Simulation summary

BaNiO3-type BaS3Ti / r²SCAN / total magnetic moment per formula unit 0.00 Bohr magnetons
δ-GaSe in P63mc / r2SCAN+D4 / total magnetic moment per formula unit 0.00 Bohr magnetons